DFT results

tetragonal Mn2HfAs2 (#139) (-1% isotropic strain within the (110) plane) was studied in PBEsol+DMFT, where its electronic specific-heat coefficient γ equals 13.290 mJ/(mol K²).